Simulation summary

formula; symmetry; system; method; remark; calculated E_gap at the surface [eV]
layered perovskite Ti2Ca3O7 (110); -; outermost layer O (out of CaO), subsurface Ca (out of CaO) and O; r2SCAN; -; 2.90
osmium tetrabromide (010); Pbca; outermost layer half a plane of Br, subsurface half a plane of Br and Os; r2SCAN+rVV10; -; 0.00
LiNO3·3H2O (110); Cmcm; outermost layer half a plane of Li, subsurface 2 O; r2SCAN+rVV10; -; 3.94
La2Ti2O7; Cmc21; (010) surface, ending in O over LaO; r2SCAN; -; 3.29
Tm(OH)2Cl; P21/m; (10-1) surface, ending in Cl (out of OCl) over Tm, O (out of OCl) and H; r2SCAN+rVV10; 4f levels left out; 4.73